Computed values

| Formula | Space group | Case | Method | Result |
|---|---|---|---|---|
| Cd-doped CuInS₂ (10^19.3 cm⁻³) grown at 925 °C with an anion share of 1 and a Cu share of 1 | - | - | VASP (PBEsol with hybrid band edges) | log10 of the free hole concentration p in cm⁻³ 17.81; decimal logarithm of the compensation charge density in cm⁻³ 19.66; μ − μ_sat -0.268 eV |
| Cd₂P₃Cl | C2/c, No. 15 | - | DFT (r2SCAN) | volumetric mass density 4.32 g cm⁻³; ΔE vs. competing phases 2 meV per atom; E_coh per atom 2.76 eV/atom |
| Ca₂SbBr(112̄0) surface | P6̄m2, No. 187 | 10.6 Å thick film | HSE06@PBE | computed smallest valence-to-conduction band gap at the same k-point 2.109 eV |
| Sr₂Mg₇As₆ | R3̄, No. 148 | - | r2SCAN with spin-orbit coupling | ΔSO (r2SCAN+SOC) 0.281 eV; r2SCAN spin splitting at the valence band maximum 0.000 meV; Rashba parameter at the VBM (r2SCAN) 0.00 eV Å; spin splitting at the bottom of the conduction band with the r2SCAN meta-GGA 0.000 meV; Rashba coupling strength αR at the bottom of the conduction band in r2SCAN 0.00 eV Å |
| Hf₃GeO₈ | I4̄2m, No. 121 | - | DFT (r2SCAN) | computed Eg (direct) 5.39 eV |
| Nb₂OsPtSn₂ | P4̄m2, No. 115 | - | PET-OMAD, quasi-harmonic to first order (on a structure that the potential relaxed and DFT didn't) | orientationally averaged coefficient of linear thermal expansion α at 300 K from a machine-learned interatomic potential 7.0 ppm/°C; linear thermal expansion coefficient along the a axis at 300 K from a machine-learning potential 7.4 ppm/°C; coefficient of thermal expansion in the b direction at 300 K calculated with a machine learning interatomic potential 7.4 ppm/°C; linear thermal expansion coefficient αc at 300 K calculated with a machine learning interatomic potential 6.1 ppm/°C |
| Rb2PtSe2 | Immm | - | DFT (PBEsol) | volumetric mass density 6.072 g cm⁻³; average nearest-neighbor distance 2.868 Å; lattice parameter along the a axis 3.788 Å; cell parameter along the b axis 7.486 Å; lattice parameter c 10.11 Å; average nearest-neighbor distance at the 2-coordinate Se site 2.480 Å |
| BiHgO₂I | C2/c, No. 15 | - | hybrid DFT (HSE06) | computed energy gap 2.34 eV |
| Ba₂LaRuO₆ | C2/m, No. 12 | - | DFT (PBE) | volumetric mass density 6.37 g cm⁻³; ΔE vs. competing phases -22 meV per atom; E_coh per atom 5.73 eV/atom |
| CoGa3 | P4/mmm | - | DFT (PBEsol) | lowest q = 0 optical phonon frequency ν_opt (minus sign if imaginary) -63.81 1/cm |
| VO(OH) | P2₁3, No. 198 | - | r2SCAN+rVV10 | maximum local magnetic moment 1.60 μ_B; saturation magnetisation μ_0M_s 0.76 T; magnitude of the spin polarisation P at the Fermi energy 100 %; E(lowest non-FM order) − E(FM) 59 meV per magnetic atom |
| Fe₂Co₆H | I4/mmm, No. 139 | - | DFT (r2SCAN) | volumetric mass density 8.47 g cm⁻³; ΔE vs. competing phases 78 meV per atom; E_coh per atom 4.47 eV/atom; density of states at the Fermi level 0.68 per eV per atom |